{"formula": "GaSnS3", "sg": "P21", "xc": "r²SCAN+rVV10", "luminous transmittance of a 10 nm thick film [%]": 62, "width of the hyperbolic frequency range [eV]": 0.47, "average interband ε₂ between 800 and 2500 nm": 4.4}
{"formula": "Sc2PBr2", "sg": "P-3m1", "xc": "r²SCAN+rVV10", "luminous transmittance of a 10 nm thick film [%]": 59, "width of the hyperbolic frequency range [eV]": 1.13, "average interband ε₂ between 800 and 2500 nm": 0.15}
{"formula": "Ag2Ca", "sg": "P6/mmm", "xc": "r2SCAN", "luminous transmittance of a 10 nm thick film [%]": 34, "width of the hyperbolic frequency range [eV]": 0.27, "average interband ε₂ between 800 and 2500 nm": 13}